With DFT-PBEsol, we obtain for KVCl6 (F-43m) a Voigt-Reuss-Hill Poisson ratio ν_VRH of 0.355, an aggregate compressional wave velocity V_P of 2.434 km s⁻¹, a transverse acoustic velocity v_T in polycrystalline form of 1.154 km s⁻¹ and a θ_D from elastic constants of 128.2 K.